First-principles data

Zn4TeSe2S (I-42m) was studied in r²SCAN (remark: signs depend on the cell's orientation), where its piezoelectric stress coefficient (e14) equals -0.01 C/m² and its piezoelectric stress coefficient (e36) equals -0.02 C/m².